Calculated properties

Calculations on La5Ta2O12 (C2/m) with r2SCAN meta-GGA yield a Ta–O nearest-neighbor distance of 1.96 Å and a La–O nearest-neighbor distance of 2.42 Å. Calculations on Y(TeO3)Cl (Pnma) with r2SCAN meta-GGA yield a Te–O nearest-neighbor distance of 1.85 Å, an Y–O nearest-neighbor distance of 2.18 Å and an Y–Cl nearest-neighbor distance of 2.78 Å. With r2SCAN meta-GGA, we obtain for Pt2Cu5Au2 (C2/m) a distance between nearest copper atoms of 2.56 Å, a Cu–Au nearest-neighbor distance of 2.58 Å and a Pt–Cu nearest-neighbor distance of 2.59 Å. With r2SCAN+rVV10, we obtain for CuGa3As2Te2 (P-4m2) a Ga–As nearest-neighbor distance of 2.47 Å and a Cu–Te nearest-neighbor distance of 2.53 Å. With r2SCAN meta-GGA, we obtain for K2Mo3As4O20 (C2/c) an As–O nearest-neighbor distance of 1.64 Å, a Mo–O nearest-neighbor distance of 1.69 Å and a K–O nearest-neighbor distance of 2.66 Å. With r2SCAN meta-GGA, we obtain for LaRuAl4 (Pmma) a Ru–Al nearest-neighbor distance of 2.37 Å and a La–Ru nearest-neighbor distance of 3.06 Å. With r2SCAN meta-GGA, we obtain for Sr2IrPt3Ge4 (P-4m2) a Pt–Ge nearest-neighbor distance of 2.53 Å, an Ir–Ge nearest-neighbor distance of 2.54 Å and a Sr–Pt nearest-neighbor distance of 3.27 Å. With r2SCAN meta-GGA, we obtain for Y3Mg3CuAuGa (P-6) a Mg–Cu nearest-neighbor distance of 2.71 Å, a Mg–Ga nearest-neighbor distance of 2.94 Å, a Mg–Au nearest-neighbor distance of 2.96 Å and an Y–Au nearest-neighbor distance of 3.01 Å. Calculations on CaNi2Al10 (Cmcm) with r2SCAN meta-GGA yield a Ni–Al nearest-neighbor distance of 2.53 Å, a distance between nearest aluminum atoms of 2.62 Å and a Ca–Al nearest-neighbor distance of 3.14 Å. Calculations on BaAu2SiSe4 (I222) with r2SCAN+rVV10 yield a Si–Se nearest-neighbor distance of 2.30 Å, an Au–Se nearest-neighbor distance of 2.45 Å and a Ba–Se nearest-neighbor distance of 3.37 Å. Calculations on Ti2I3Br3 (P-62m) with r2SCAN+U+rVV10 yield a Ti–Br nearest-neighbor distance of 2.60 Å and a Ti–I nearest-neighbor distance of 2.80 Å. Calculations on La5Al5Sn (P-6m2) with r2SCAN meta-GGA yield a distance between nearest aluminum atoms of 2.73 Å, a La–Al nearest-neighbor distance of 3.10 Å and a La–Sn nearest-neighbor distance of 3.27 Å. Calculations on La2Ir5B2 (R-3m) with r2SCAN meta-GGA yield an Ir–B nearest-neighbor distance of 2.15 Å, a distance between nearest iridium atoms of 2.71 Å and a La–Ir nearest-neighbor distance of 3.12 Å. Calculations on Ti4Ga2AlGe5 (I-4m2) with r2SCAN meta-GGA yield a Ga–Ge nearest-neighbor distance of 2.54 Å, an Al–Ge nearest-neighbor distance of 2.62 Å, a distance between nearest germanium atoms of 2.62 Å, a Ti–Ga nearest-neighbor distance of 2.64 Å and a Ti–Ge nearest-neighbor distance of 2.72 Å. Calculations on Sr6Pt11Sn12 (Ibam) with r2SCAN meta-GGA yield a Pt–Sn nearest-neighbor distance of 2.64 Å and a Sr–Pt nearest-neighbor distance of 3.21 Å. Calculations on Y3PtAg2 (P-3m1) with r2SCAN meta-GGA yield an Y–Ag nearest-neighbor distance of 3.04 Å and an Y–Pt nearest-neighbor distance of 3.05 Å. With r2SCAN+rVV10, we obtain for CaLa3P4 (Pm-3m) a Ca–P nearest-neighbor distance of 3.00 Å and a La–P nearest-neighbor distance of 3.00 Å. With r2SCAN meta-GGA, we obtain for Th2Ta6O19 (P63/mcm) a Ta–O nearest-neighbor distance of 1.91 Å and a Th–O nearest-neighbor distance of 2.31 Å. Calculations on Zn2TeS (P-4m2) with r2SCAN meta-GGA yield a Zn–S nearest-neighbor distance of 2.39 Å and a Zn–Te nearest-neighbor distance of 2.60 Å. Calculations on Ni6Pt5Ga (Immm) with r2SCAN meta-GGA yield a Ni–Pt nearest-neighbor distance of 2.57 Å and a Pt–Ga nearest-neighbor distance of 2.60 Å. With r2SCAN meta-GGA, we obtain for Y6Si2Se3S (C2/m) an Y–Si nearest-neighbor distance of 2.77 Å, an Y–S nearest-neighbor distance of 2.84 Å and an Y–Se nearest-neighbor distance of 2.94 Å. Calculations on C5H11Cl2O3V (P-1) with r2SCAN+rVV10 yield a H–C nearest-neighbor distance of 1.09 Å, a C–O nearest-neighbor distance of 1.43 Å, a V–O nearest-neighbor distance of 1.57 Å and a V–Cl nearest-neighbor distance of 2.25 Å. With r2SCAN meta-GGA, we obtain for MnAl2 (Fd-3m) a Mn–Al nearest-neighbor distance of 2.48 Å. Calculations on K2SrNb6F18 (R-3) with r2SCAN meta-GGA yield a Nb–F nearest-neighbor distance of 2.09 Å, a Sr–F nearest-neighbor distance of 2.42 Å and a K–F nearest-neighbor distance of 2.80 Å. Calculations on Rh2Zn11 (I-43m) with r2SCAN meta-GGA yield a Rh–Zn nearest-neighbor distance of 2.58 Å and a distance between nearest zinc atoms of 2.59 Å. Calculations on La6Mg23Te (Fm-3m) with r2SCAN meta-GGA yield a distance between nearest magnesium atoms of 3.00 Å and a La–Te nearest-neighbor distance of 3.21 Å. With r2SCAN meta-GGA, we obtain for Zr3Te (I-4) a Zr–Te nearest-neighbor distance of 2.90 Å. With r2SCAN meta-GGA, we obtain for SrMgAg4In2 (R-3m) a Mg–Ag nearest-neighbor distance of 2.70 Å, an Ag–In nearest-neighbor distance of 2.79 Å and a Sr–Ag nearest-neighbor distance of 3.33 Å. Calculations on Am(BF4)2 (C2/m) with r2SCAN meta-GGA yield a B–F nearest-neighbor distance of 1.39 Å and an Am–F nearest-neighbor distance of 2.58 Å. Calculations on Hf2Ru5B2Sb (P4/mbm) with r2SCAN meta-GGA yield a Ru–B nearest-neighbor distance of 2.21 Å, a Ru–Sb nearest-neighbor distance of 2.67 Å and a Hf–B nearest-neighbor distance of 2.72 Å. Calculations on NiIrZn2 (P4/mmm) with r2SCAN meta-GGA yield an Ir–Zn nearest-neighbor distance of 2.55 Å and a Ni–Zn nearest-neighbor distance of 2.55 Å. With r2SCAN meta-GGA, we obtain for Sr2Al2Si3 (C2/m) a distance between nearest silicon atoms of 2.31 Å, an Al–Si nearest-neighbor distance of 2.52 Å and a Sr–Si nearest-neighbor distance of 3.12 Å.